DFT results

- β-strontium orthosilicate: hybrid DFT (HSE06) unit cell volume 393.4 Å³, number of atoms in the cell 28, volume per atom 14.05 Å³
- Ag₃AsSe₃ (space group #161): PET-OMAD-S (machine-learned potential) unit cell volume (hexagonal axes, Z = 6) 933.4 Å³
- NaBiSe2 (space group Imma): PBE+D3 unit cell volume (Z = 8) 847.8 Å³, volume per atom 26.49 Å³
- MnPt₄ (space group #87): DFT (r2SCAN) (remark: not the ground state) unit cell volume 151.8 Å³, number of formula units Z 2, volume per atom 15.18 Å³
- IST (In₃SbTe₂) (space group #15): SevenNet-l3i5 (machine-learned potential) unit cell volume (Z = 4) 723.1 Å³
- HfTiSi (space group #129): MACE-MPA-0 (machine-learned potential) unit cell volume (Z = 2) 102.7 Å³
- RuWO₄ (space group #109): HISS unit cell volume (Z = 4) 259.1 Å³, volume per atom 10.79 Å³
- ZrNiCuAl (space group #216): PET-OMAD-S (machine-learned potential) unit cell volume (16 atoms) 228.2 Å³